DFT results

YSc4Zr (Amm2); r²SCAN; E_above_hull: 46 meV per atom; cohesive energy: 4.28 eV atom⁻¹; D(EF): 1.16 per eV per atom; band value of the electronic specific heat coefficient: 16.44 mJ/(mol K²); crystallographic density Dx: 3.86 g/cc
Ca2Au2Hg3 (Cmmm); r²SCAN; E_above_hull: 12 meV per atom; cohesive energy: 2.34 eV atom⁻¹; D(EF): 0.35 per eV per atom; band value of the electronic specific heat coefficient: 5.74 mJ/(mol K²); crystallographic density Dx: 10.5 g/cc; ΔEf with SOC: -0.588 eV atom⁻¹
Tl2Ba2AgO6 (C2/m); r²SCAN; E_above_hull: 55 meV per atom; cohesive energy: 4.01 eV atom⁻¹; D(EF): 0.13 per eV per atom; band value of the electronic specific heat coefficient: 3.4 mJ/(mol K²); crystallographic density Dx: 7.69 g/cc; ΔEf with SOC: -1.443 eV atom⁻¹
Y4ZrSi3 (P-31m); r²SCAN; E_above_hull: 38 meV per atom; cohesive energy: 5.29 eV atom⁻¹; D(EF): 0.52 per eV per atom; band value of the electronic specific heat coefficient: 9.92 mJ/(mol K²); crystallographic density Dx: 4.70 g/cc
Zn5In (Cmmm); r²SCAN; E_above_hull: 94 meV per atom; cohesive energy: 1.54 eV atom⁻¹; D(EF): 0.30 per eV per atom; band value of the electronic specific heat coefficient: 4.32 mJ/(mol K²); crystallographic density Dx: 7.52 g/cc
Ca2AuZn2 (C2/m); r²SCAN; E_above_hull: 40 meV per atom; cohesive energy: 2.60 eV atom⁻¹; D(EF): 0.55 per eV per atom; band value of the electronic specific heat coefficient: 6.45 mJ/(mol K²); crystallographic density Dx: 5.84 g/cc; ΔEf with SOC: -0.504 eV atom⁻¹
La5Zn4 (C2/m); r²SCAN; E_above_hull: 67 meV per atom; cohesive energy: 3.07 eV atom⁻¹; D(EF): 0.89 per eV per atom; band value of the electronic specific heat coefficient: 18.81 mJ/(mol K²); crystallographic density Dx: 6.11 g/cc
LaCoNb2N4 (Cmcm); r²SCAN; E_above_hull: 87 meV per atom; cohesive energy: 6.19 eV atom⁻¹; D(EF): 0.17 per eV per atom; band value of the electronic specific heat coefficient: 3.20 mJ/(mol K²); crystallographic density Dx: 7.79 g/cc
ScHf3Ni4 (Pm); r²SCAN; E_above_hull: 12 meV per atom; cohesive energy: 5.70 eV atom⁻¹; D(EF): 0.66 per eV per atom; band value of the electronic specific heat coefficient: 12.48 mJ/(mol K²); crystallographic density Dx: 10.52 g/cc; ΔEf with SOC: -0.486 eV atom⁻¹
CaNi2O(PO4)2 (Pnma); r2SCAN+U; E_above_hull: 85 meV per atom; D(EF): 0.12 per eV per atom; band value of the electronic specific heat coefficient: 3.9 mJ/(mol K²); crystallographic density Dx: 3.81 g/cc
Ir2ZnSi (Cmcm); r²SCAN; E_above_hull: 84 meV per atom; cohesive energy: 5.55 eV atom⁻¹; D(EF): 0.45 per eV per atom; band value of the electronic specific heat coefficient: 4.20 mJ/(mol K²); crystallographic density Dx: 14.48 g/cc; ΔEf with SOC: -0.429 eV atom⁻¹
Mn3Fe9C4 (P1); r²SCAN; E_above_hull: 147 meV per atom; cohesive energy: 5.01 eV atom⁻¹; D(EF): 0.38 per eV per atom; band value of the electronic specific heat coefficient: 14.4 mJ/(mol K²); crystallographic density Dx: 7.48 g/cc
Ba3Sr2Au4Zn2 (P-3m1); r2SCAN+rVV10; E_above_hull: 61 meV per atom; cohesive energy: 3.22 eV atom⁻¹; D(EF): 0.67 per eV per atom; band value of the electronic specific heat coefficient: 17.3 mJ/(mol K²); crystallographic density Dx: 6.98 g/cc; ΔEf with SOC: -0.569 eV atom⁻¹
Y7C2Sb3 (Cmmm); r²SCAN; E_above_hull: 94 meV per atom; cohesive energy: 5.14 eV atom⁻¹; D(EF): 0.53 per eV per atom; band value of the electronic specific heat coefficient: 14.9 mJ/(mol K²); crystallographic density Dx: 5.80 g/cc; ΔEf with SOC: -0.834 eV atom⁻¹
Ta2Rh2Pt (C2/m); r²SCAN; E_above_hull: 86 meV per atom; cohesive energy: 7.07 eV atom⁻¹; D(EF): 0.67 per eV per atom; band value of the electronic specific heat coefficient: 7.85 mJ/(mol K²); crystallographic density Dx: 16.27 g/cc; ΔEf with SOC: -0.576 eV atom⁻¹
Ni5Rh6Ga (Immm); r²SCAN; E_above_hull: 71 meV per atom; cohesive energy: 4.96 eV atom⁻¹; D(EF): 1.02 per eV per atom; band value of the electronic specific heat coefficient: 29.0 mJ/(mol K²); crystallographic density Dx: 10.73 g/cc
Sc4SnAsSe2 (P2/m); r²SCAN; E_above_hull: 52 meV per atom; cohesive energy: 4.89 eV atom⁻¹; D(EF): 0.30 per eV per atom; band value of the electronic specific heat coefficient: 5.60 mJ/(mol K²); crystallographic density Dx: 5.06 g/cc; ΔEf with SOC: -1.477 eV atom⁻¹
K4AgPu3Se8 (R-3m); r2SCAN+rVV10; E_above_hull: 45 meV per atom; cohesive energy: 3.98 eV atom⁻¹; D(EF): 0.67 per eV per atom; band value of the electronic specific heat coefficient: 25.1 mJ/(mol K²); crystallographic density Dx: 5.87 g/cc; ΔEf with SOC: -1.511 eV atom⁻¹
Sr2La2MgRuO8 (P4/mmm); r²SCAN; E_above_hull: 57 meV per atom; cohesive energy: 5.88 eV atom⁻¹; D(EF): 0.11 per eV per atom; band value of the electronic specific heat coefficient: 3.6 mJ/(mol K²); crystallographic density Dx: 6.18 g/cc
SrPd2Sn2 (C2/m); r²SCAN; E_above_hull: 11 meV per atom; cohesive energy: 4.04 eV atom⁻¹; D(EF): 0.37 per eV per atom; band value of the electronic specific heat coefficient: 4.40 mJ/(mol K²); crystallographic density Dx: 7.47 g/cc; ΔEf with SOC: -0.732 eV atom⁻¹
Ni16GeP5 (P-1); r²SCAN; E_above_hull: 0.0 meV per atom; cohesive energy: 4.77 eV atom⁻¹; D(EF): 0.46 per eV per atom; band value of the electronic specific heat coefficient: 24.0 mJ/(mol K²); crystallographic density Dx: 8.24 g/cc
La8PdAs3Te4 (R-3m); r2SCAN+rVV10; E_above_hull: 40 meV per atom; cohesive energy: 5.32 eV atom⁻¹; D(EF): 0.48 per eV per atom; band value of the electronic specific heat coefficient: 18.2 mJ/(mol K²); crystallographic density Dx: 6.44 g/cc; ΔEf with SOC: -1.721 eV atom⁻¹
KBeMnSe3 (Cmcm); r²SCAN; E_above_hull: 23 meV per atom; cohesive energy: 3.60 eV atom⁻¹; D(EF): 0.26 per eV per atom; band value of the electronic specific heat coefficient: 3.72 mJ/(mol K²); crystallographic density Dx: 4.09 g/cc
Nb2WSe4S2 (R3m); r2SCAN+rVV10; E_above_hull: 57 meV per atom; cohesive energy: 5.24 eV atom⁻¹; D(EF): 0.08 per eV per atom; band value of the electronic specific heat coefficient: 1.71 mJ/(mol K²); crystallographic density Dx: 6.64 g/cc; ΔEf with SOC: -0.912 eV atom⁻¹